Computed values

We ran r2SCAN on BaAu3Si (space group No. 107) and found that its cell volume V (Z = 2) is 226.4 Å³.
We ran r2SCAN+rVV10 on Cs5Pb3F15 (space group No. 186) and found that its cell volume V (Z = 2) is 938.9 Å³.
We ran PBEsol on Ag3Cu2Al3 (space group No. 160) and found that its cell volume V (hexagonal axes, Z = 3) is 363.1 Å³.
When TiCrO4 (space group Pmn21) is calculated with PBEsol, the cell volume V is 128.3 Å³, the number of atoms in the cell is 12 and the volume per atom is 10.69 Å³.
We ran r2SCAN on Co5PdPt2 (space group No. 160) and found that its cell volume V (hexagonal axes) is 306.9 Å³ and its number of formula units Z is 3.
We ran HSE06 on α-cristobalite SiO2 (space group P41212) and found that its cell volume V is 181.4 Å³ and its number of formula units Z is 4.
We ran PET-MAD-S 1.6 (machine-learned potential) on IrCuAl4 (space group No. 97) and found that its cell volume V (12 atoms) is 181.7 Å³ and its volume per atom is 15.14 Å³.
We ran HSE06 on NP-LaPdSn and found that its cell volume V (Z = 4) is 293.8 Å³.